Computed values

Within r²SCAN, Ca2PtO4 [Pbam] is found to have a phonon contribution to the Helmholtz free energy (T = 50 K) of 64 meV per atom, a phonon contribution to the Helmholtz free energy (T = 100 K) of 63 meV per atom, a phonon contribution to the Helmholtz free energy (T = 200 K) of 55 meV per atom, a phonon contribution to the Helmholtz free energy (T = 298 K) of 40 meV per atom, a phonon contribution to the Helmholtz free energy (T = 600 K) of -44 meV per atom and a phonon contribution to the Helmholtz free energy (T = 1000 K) of -211 meV per atom.

Mg2YLa8 [#12] was studied in r²SCAN, where its C46 equals 6.9 GPa.

Interstitial hydrogen in In2Se3 [#44] (growth conditions giving the lowest defect formation energy) was studied in r²SCAN+rVV10 with HSE06 band edges, where its ΔHf (EF = E_VBM + Eg/2) equals 0.68 eV.

C14H26CdN2O12 [#2] was studied in r²SCAN+rVV10, where its K/G equals 2.40, its longitudinal wave speed cL equals 3.99 km s⁻¹, its transverse elastic wave velocity vt equals 2.07 km s⁻¹, its average elastic wave velocity vm equals 2.31 km s⁻¹, its Debye temperature (ΘD) equals 332 K and its minimum phonon thermal conductivity equals 1.1 W m-1 K-1.

Within r²SCAN with HSE06 band edges, a zirconium-on-yttrium substitution in YBO2Se [#36] is found to have a N_unpaired (q = +1) of 0.00, a N_unpaired (q = 0) of 1 and a N_unpaired (q = -1) of 2.

The arsenic self-interstitial in Al2GaAs3 [#9] was studied in r²SCAN with HSE06 band edges (remark: further charges may be stable), where its N_unpaired (q = +3) equals 0.00, its N_unpaired (q = +1) equals 0.00, its N_unpaired (q = 0) equals 1 and its N_unpaired (q = -1) equals 0.00.

Within r²SCAN, BaNaPO4 [#156] is found to have an average net Bader charge per Na atom of 0.90 e, an average net Bader charge per Ba atom of 1.65 e, an average net Bader charge per P atom of 3.85 e and an average net Bader charge per O atom of -1.60 e.

Within r²SCAN, CuCa2O2F2 [#139] (at a temperature of 600 K) is found to have a frequency at 50% cumulative lattice thermal conductivity of 117 cm^-1 and a frequency at 90% cumulative lattice thermal conductivity of 302 cm^-1.

A neutral manganese vacancy in MnTe2O5 [#60] (at the Mn-rich extreme) was studied in r²SCAN+U, where its energy of formation equals 4.72 eV.

MoVTi2N2 [#44] (-3% axial strain in the [001] direction) was studied in PBEsol, where its N(E) within ~0.2 eV of EF equals 0.761 states/eV per atom, its energy relative to the unstrained structure equals 6.820 meV per atom and its axial stress under uniaxial loading (tensile positive) equals -5.955 GPa.

Within PBEsol, a cadmium-on-aluminum substitution in AlInTe3 [#9] (on 1 of 6 sublattice sites) (remark: doubtful) is found to have a total magnetic moment per cell of 0.224 Bohr magnetons and a maximum local spin moment of 0.049 Bohr magnetons.

Within r²SCAN's bands fitted to HSE06's (with spin-orbit coupling), Au3Ag3Ge10P12 [#160] (temperature: 900, bands: hse06, carriers: electrons, doping: 19) is found to have an E_CBM − E_VBM of the bands used (HSE06+SOC) of 0.82 eV.